Simulation summary

| formula | space group | system | theory | cubic forces at classical thermal displacements percent of harmonic | four phonon percent of heat carrying phonons scattering | tunnelling percent of conductivity |
|---|---|---|---|---|---|---|
| Ca2AlNbO6 | P21/c | at 300 K | r²SCAN | 13 | 7 | 11 |
| Ho₃O₆Sc | R3̄ | at a temperature of 600 K | r²SCAN | 20 | 5 | 9 |